DFT results

Fr2NpO4 (space group I4/mmm) | r²SCAN+U | Np spin moment magnitude (with SOC): 0.90 μ_B
ilmenite-type zinc metatitanate (space group R-3, No. 148), +1.5% uniaxial strain along [0001] | r2SCAN | frequency of the lowest Γ-point optical mode (negative values denote imaginary frequencies): 133.3 cm-1 | mean electronic dielectric constant ε∞: 5.288 | n∞ (orientational average): 2.300 | birefringence Δn (ne − no): -0.211
YZr2Cu (space group Immm) | r2SCAN | wavelength of the reflectance dip: 570 nm | minimum reflectance of the dip: 53 %
Ba2Fe4O11Sm2 (space group Cmmm, No. 65) | HSE06 (remark: 4f moments left out) | magnitude of the largest Fe magnetic moment within atomic spheres: 3.88 μ_B
La2MgPt4Si3 (space group P-4m2, No. 115), (112) face, terminated by PtSi over La2MgPt2Si | r2SCAN | work function φ: 3.59 eV
sursassite (Al3H3Mn2O14Si3) | r²SCAN0 | m_spin(Mn): 4.31 μ_B
trititanium aluminide (space group I4/mmm, No. 139) | LDA | formation energy per atom: -0.27 eV atom⁻¹; vs measured: Ti3Al (P63/mmc): formation enthalpy -101.2 kJ/mol, or -0.26222 eV/atom (from fcc Al and alpha-Ti)
CuLi3O3 (space group P42/mnm, No. 136) | r²SCAN + spin-orbit coupling (remark: The undoped crystal's own electrons and holes change the coefficient by 10 μV/K or more up to 10¹⁸ per cm³ at 900 K, and the second set's often at heavier doping and lower temperature too. Those values hang on the gap, and on giving electrons and holes the same relaxation time. r2SCAN usually makes a gap too narrow; The holes are so heavy that they may hop rather than move in bands, which the calculation assumes) | undoped Seebeck coefficient at 900 K in the density-of-states scattering model: -857 μV K⁻¹
In(101) coating on ReB2(10−10) (rhenium diboride type) | r²SCAN+rVV10 | separation work: 2.53 J/m² | adhesion work (no more than twice the surface energy of the metal): 1.03 J/m² | contact angle θ: 0 degrees | interfacial distance: 2.17 angstrom
RbTl(SO4)2 (space group R32) | r2SCAN | me* (DOS): 1.6 mₑ | NC (300 K): 5.2e+19 cm⁻³ | energy separation between the two lowest conduction bands: 4.42 eV | mh*: 3.8 mₑ | mh* (DOS): 5.4 mₑ | 300 K effective density of valence-band states NV: 3.2e+20 cm⁻³
FeNiSe4 (space group P21/c, No. 14) | WC | electronic DOS in a window of about ±0.4 eV centered on the Fermi energy: 0.655 states/eV per atom | electron spin polarization in an energy window around EF: 0.16 % | maximum spin magnetic moment on a single atom: 0.086 μ_B
Cd2NaO4Tl (space group I4/mmm, No. 139) | r2SCAN | me* (DOS): 0.20 mₑ | NC (300 K): 2.2e+18 cm⁻³ | energy separation between the two lowest conduction bands: 3.15 eV | mh*: 0.90 mₑ | mh* (DOS): 1.6 mₑ | 300 K effective density of valence-band states NV: 5.3e+19 cm⁻³
C14H9IN4O2 (space group P21, No. 4) | HSE06 | calculated min. direct gap: 2.66 eV | calculated band gap with SOC: 2.60 eV | calculated minimum direct band gap with spin-orbit coupling: 2.62 eV
Nb2W5 (space group R-3m, No. 166) | r2SCAN | second-order elastic constant C11: 430 GPa | second-order elastic constant C12: 190 GPa | second-order elastic constant C13: 207 GPa | second-order elastic constant C33: 402 GPa | second-order elastic constant C44: 133 GPa | second-order elastic constant C14: -19.8 GPa
AsNiRh (space group P4/nmm, No. 129) | r2SCAN | dNN(Ni–As): 2.36 angstrom | dNN(Rh–As): 2.37 angstrom
AsCV2 MAX phase | r2SCAN | Eliashberg coupling constant λ: 0.48 | percentage of the electron-phonon coupling constant λ from the three lowest branches: 10 % | Tc: 1.9 K | anisotropic superconducting transition temperature: 2.3 K | Tc^McMillan: 2.1 K | critical temperature Tc estimated with the Allen–Dynes equation: 2.2 K